Ba4ScSnSb2O12 in R-3m by DFT-PBEsol → density ρ 6.74 g cm⁻³, decomposition energy (negative if stable) -36 meV per atom, density of states at the Fermi level 0.05 per eV per atom
ZnGa3ON3 in P3m1 by r²SCAN+rVV10 → density ρ 6.06 g cm⁻³, decomposition energy (negative if stable) 5 meV per atom, crystal binding energy relative to isolated atoms 4.45 eV/atom
amorphous Si17Te67Se16 by r²SCAN+rVV10 (remark: a learned potential made the glass) → density ρ 4.863 g cm⁻³, elastic modulus 16.694 GPa, average coordination number Z 2.423, mean bond length ⟨d⟩ 2.597 angstrom, formation energy per atom -0.026 eV/atom
Cd4Zn4S7Se in P3m1 by DFT-r2SCAN → density ρ 4.628 g cm⁻³, mean NN distance 2.403 angstrom, unit cell dimension a 3.984 angstrom, c-axis lattice parameter 26.48 angstrom, average Cd-site bond length (4 nearest neighbors) 2.533 angstrom
wurtz-kesterite Ag2ZnSiS4 by DFT-r2SCAN → density ρ 4.36 g cm⁻³, decomposition energy (negative if stable) -16 meV per atom, crystal binding energy relative to isolated atoms 3.56 eV/atom [measured: density = 4.366 g/cm³ (monoclinic, calculated from X-ray cell)]
glassy 72.4In2O3–27.6SnO2 (mol%) by r²SCAN+rVV10 (remark: a learned potential made the glass) → density ρ 6.87 g cm⁻³
amorphous Ta50Y50 by DFT-r2SCAN (remark: a learned potential made the glass) → density ρ 8.82 g cm⁻³
YPd7Cu5 in Imm2 by DFT-r2SCAN → density ρ 10.10 g cm⁻³, decomposition energy (negative if stable) 14 meV per atom, crystal binding energy relative to isolated atoms 4.36 eV/atom, density of states at the Fermi level 0.27 per eV per atom
V3Si2O8 in Cmce by r²SCAN+U+rVV10 → density ρ 4.30 g cm⁻³, decomposition energy (negative if stable) 15 meV per atom
glassy 21.9In2O3–41.1ZnO–15.1Ga2O3–21.9GeO2 (mol%) by r²SCAN+rVV10 (remark: a learned potential made the glass) → density ρ 5.800 g cm⁻³, elastic modulus 96.698 GPa, average number of nearest neighbors per cation 4.898, mean bond length ⟨d⟩ 2.004 angstrom, formation energy per atom -1.780 eV/atom
Ca2SnS4 in I-4 by r²SCAN+rVV10 → density ρ 2.58 g cm⁻³, decomposition energy (negative if stable) 272 meV per atom, crystal binding energy relative to isolated atoms 4.26 eV/atom [measured: Ca2SnS4 (orthorhombic, Pnma): density = 2.9256 g/cm³ (calculated from X-ray cell)]
Ba24AgMo7O48 in P-1 by DFT-r2SCAN → density ρ 6.20 g cm⁻³, decomposition energy (negative if stable) 22 meV per atom, crystal binding energy relative to isolated atoms 5.52 eV/atom, density of states at the Fermi level 0.24 per eV per atom
Na2CaCrRe2B9P15 in Cm by DFT-HSE06 → density ρ 4.36 g cm⁻³, decomposition energy (negative if stable) 96 meV per atom
glassy 38.8Ta2O5–45TiO2–16.3Al2O3 (mol%) by r²SCAN+rVV10 (remark: a learned potential made the glass) → density ρ 5.93 g cm⁻³
PuAl3 in R-3m by DFT-r2SCAN → density ρ 7.01 g cm⁻³ [measured: PuAl3 (hexagonal, P63/mmc): density = 6.894 g/cm³ (form stable below 1188 K, X-ray density)]
Bi7O5F11 in C2 by DFT-r2SCAN → density ρ 8.49 g cm⁻³, decomposition energy (negative if stable) -13 meV per atom, crystal binding energy relative to isolated atoms 3.93 eV/atom
MgAlSb in P3m1 by r²SCAN+rVV10 → density ρ 3.88 g cm⁻³, decomposition energy (negative if stable) 56 meV per atom, crystal binding energy relative to isolated atoms 3.06 eV/atom, density of states at the Fermi level 0.13 per eV per atom
LaNbO in P21/m by DFT-r2SCAN → density ρ 7.82 g cm⁻³, decomposition energy (negative if stable) 64 meV per atom, crystal binding energy relative to isolated atoms 6.38 eV/atom, density of states at the Fermi level 0.72 per eV per atom
glassy 65.8HfO2–23.5Sc2O3–10.7La2O3 (mol%) by r²SCAN+rVV10 (remark: a learned potential made the glass) → density ρ 7.13 g cm⁻³
Mg3CoCr8F48 in P-1 by r²SCAN+rVV10 → density ρ 3.45 g cm⁻³, decomposition energy (negative if stable) 10 meV per atom, crystal binding energy relative to isolated atoms 4.04 eV/atom, density of states at the Fermi level 0.27 per eV per atom
Ir8Li3ZnGe4 in I4/mmm by DFT-PBEsol → density ρ 15.22 g cm⁻³, mean NN distance 2.551 angstrom, unit cell dimension a 5.984 angstrom, c-axis lattice parameter 11.66 angstrom, average Ir-site bond length (14 nearest neighbors) 2.740 angstrom
Ca4LaCu4O8Cl2 in I4/mmm by r²SCAN+rVV10 → density ρ 4.89 g cm⁻³, decomposition energy (negative if stable) 46 meV per atom, crystal binding energy relative to isolated atoms 5.16 eV/atom, density of states at the Fermi level 0.11 per eV per atom
glassy Sb19Te47Se34 by r²SCAN+rVV10 (remark: a learned potential made the glass) → density ρ 5.484 g cm⁻³, elastic modulus 20.386 GPa, average coordination number Z 2.400, mean bond length ⟨d⟩ 2.726 angstrom, formation energy per atom -0.015 eV/atom
ZnGaSnSb3 in P2, no spin by r²SCAN+rVV10 → density ρ 5.66 g cm⁻³, crystal binding energy relative to isolated atoms 2.86 eV/atom, density of states at the Fermi level 0.014 per eV per atom